First-principles data

| crystal | symmetry | case | method | remark | result |
|---|---|---|---|---|---|
| Al2FeCr | Fm-3m, No. 225 | - | r2SCAN meta-GGA | - | volume 12.8 Å³ per atom |
| W2AmKO8 | C2/m, No. 12 | - | r2SCAN meta-GGA | - | formation energy -2.64 eV per atom |
| AlYO3 | Pnma, No. 62 | - | an optimally tuned hybrid (PBE-based) | - | tuned share of exact exchange at short range 30.7 %; spread of the Wannier function that it's tuned on 1.07 Å² |
| RuV2 | I4/mmm, No. 139 | - | r2SCAN meta-GGA | - | plasma frequency 5.72 eV; rms Fermi velocity 5.01 ×10⁵ m/s; resistivity times mean free path 8.24 ×10⁻¹⁶ Ω m²; lowest plasma frequency 5.26 eV; highest plasma frequency 5.94 eV; resistivity times mean free path along best axis 7.74 ×10⁻¹⁶ Ω m² |
| SnMg2SiP4 | I-4, No. 82 | v_Mg defect, site 2c at 0 0.5 0.25 | r2SCAN with HSE06 band edges | further charges may be stable | emission width at 300 K (electron capture at charge -1) 0.25 eV |
| In3NbZr4 | I4/mcm, No. 140 | - | r2SCAN meta-GGA | - | nearest neighbours (In–In) 2.77 Å; nearest neighbours (Nb–Nb) 2.77 Å; nearest neighbours (Nb–In) 2.93 Å; nearest neighbours (Zr–In) 2.98 Å |
| Y3Ge6N11 | P4bm, No. 100 | - | r2SCAN meta-GGA | - | distance to the next valence band 0.00 eV |
| AlAg2GeS4 | I-4, No. 82 | - | HSE06 hybrid DFT | - | sizes of the largest moments within atomic spheres (Ge) 0.16 μB; sizes of the largest moments within atomic spheres (S) 0.11 μB |